[DFT (r2SCAN)] Cu4GaSn (Cmcm): Cu 3d PDOS at EF (states/eV/Cu atom) = 0.098, Ga 4s PDOS at EF (states/eV/Ga atom) = 0.052, Ga 4p PDOS at EF (states/eV/Ga atom) = 0.49, Sn 5s PDOS at EF (states/eV/Sn atom) = 0.076, Sn 5p PDOS at EF (states/eV/Sn atom) = 0.39
[DFT-PBEsol] Sr2GeO4 (Ama2): lowest q = 0 optical phonon frequency ν_opt (minus sign if imaginary) = 66.95 cm-1, ε∞ (isotropic average) = 3.456, direction-averaged n(0) = 1.859
[DFT (r2SCAN)] La3CuZn3 (Imm2): Zn 3d orbital occupancy per atom = 9.9, centroid of the occupied Zn 3d PDOS (EF = 0) = -7.28 eV
[DFT (r2SCAN)] CaO2 (Immm): distance between nearest oxygen atoms = 1.49 Å, nearest-neighbour Ca–O distance = 2.40 Å
[hybrid DFT (HSE06)] PuICl (C2/m): calculated direct band gap = 0.23 eV
[HSEsol] Sc2MgZn (P4/mmm), on the lattice of Sc2AgZn: density of states within about 0.2 eV of the Fermi energy = 0.733 states/eV per atom, average Fermi velocity = 3.457 10⁵ m/s
[HSE06 with spin–orbit coupling] cubic double perovskite Sr2GaSbO6, conduction-band electrons: thermoelectric power (TEP) at 900 K with doping of 1e+18 per cubic centimetre = -452 uV/K, thermoelectric power (TEP) at 900 K with doping of 1e+19 per cubic centimetre = -258 uV/K, thermoelectric power (TEP) at 900 K with doping of 1e+20 per cubic centimetre = -97 uV/K
[r²SCAN shifted to the HSE06 gap] rhombohedral NaN3: refractive index for 589 nm light polarised normal to the c axis = 1.39, n (E ∥ c, λ = 589 nm) = 2.30; vs measured: refractive index = 1.38 (in the basal plane), refractive index = 1.52 (along c)
[r²SCAN+D3(BJ)-ATM] Sc2S3 (C2/m), -0.75% uniaxial strain along [010]: ε∞ (isotropic average) = 7.173, direction-averaged n(0) = 2.678
[PET-OMat-S (machine-learned potential)] CaZn2AlSi (Imm2): cell volume per atom = 18.7 Å^3/atom
[HSE06 with spin–orbit coupling] AgMgGaTe3 (Cm): Seebeck coefficient at zero doping and T = 600 K = -326 uV/K, Seebeck coefficient at zero doping and T = 900 K = -226 uV/K
[DFT (r2SCAN)] Sc2Mo4Si5 (Ibam): Sc 3d PDOS at EF (states/eV/Sc atom) = 0.39, Mo 4d PDOS at EF (states/eV/Mo atom) = 0.87, Si 3p PDOS at EF (states/eV/Si atom) = 0.080
[HSE06 with spin–orbit coupling] Mg(BF4)F (C2/c), electrons: thermoelectric power (TEP) at 600 K with doping of 1e+18 per cubic centimetre = -520 uV/K, thermoelectric power (TEP) at 600 K with doping of 1e+19 per cubic centimetre = -324 uV/K, thermoelectric power (TEP) at 600 K with doping of 1e+20 per cubic centimetre = -144 uV/K
[DFT (r2SCAN)] ScPdCuIn (F-43m) (remark: metallic, and in good metals electrons carry most of the heat): Pugh's ratio B/G = 2.89, longitudinal wave speed cL = 4.64 km/s, sound velocity vT (shear mode) = 2.26 km/s, Debye sound velocity vD = 2.53 km/s, Debye temp. = 294 K, minimum lattice thermal conductivity κ_min = 0.77 W m⁻¹ K⁻¹
[DFT-PBEsol] ScAgSe2 (C2/m) (remark: doubtful): ε∞ (isotropic average) = 10.66, direction-averaged n(0) = 3.266
[r²SCAN+U] MnCrV4O12 (P1): enthalpy of formation = -2.32 eV atom⁻¹
[DFT-PBEsol] GaAlN2 (P4/nmm), at 4 GPa: calculated bandgap energy = 2.08 eV
[optB88-vdW+SOC] WPtRh (P4/nmm), lattice fixed to that of WPtCu: density of states within about 0.2 eV of the Fermi energy = 1.155 states/eV per atom
[DFT (r2SCAN)] CaYCuS3 (Cmcm) (remark: elastically unstable): C44 = -2.5 GPa, C55 = 37.6 GPa, C66 = 40.9 GPa
[HSE06 with spin–orbit coupling] Ba5Ti2N6 (P-1), positive charge carriers (holes): thermoelectric power (TEP) at 300 K with doping of 1e+18 per cubic centimetre = 704 uV/K, thermoelectric power (TEP) at 300 K with doping of 1e+19 per cubic centimetre = 505 uV/K, thermoelectric power (TEP) at 300 K with doping of 1e+20 per cubic centimetre = 307 uV/K, thermoelectric power (TEP) at 300 K with doping of 1e+21 per cubic centimetre = 110 uV/K
[r²SCAN+rVV10] K3Au3Bi2 (R-3m): nearest-neighbour Au–Bi distance = 2.78 Å, distance between nearest potassium atoms = 3.38 Å, nearest-neighbour K–Bi distance = 3.50 Å
[DFT (r2SCAN)] La3Au9In2 (Immm): cell volume per atom = 22.5 Å^3/atom
[DFT (r2SCAN)] Sr2RhO4 (I4/mmm): absorption cross section per particle volume (C_abs/V) for a small sphere immersed in water, 400 to 700 nm = 13 μm²/μm³, absorption cross section per particle volume (C_abs/V) for a small sphere immersed in water, 700 to 1350 nm = 15 μm²/μm³
[r²SCAN+rVV10] C6H9NO4 (P212121): energy above hull (E_hull) = 221 meV atom⁻¹, cohesive energy (E_coh) = 4.64 eV atom⁻¹, crystallographic density Dx = 1.66 g/cc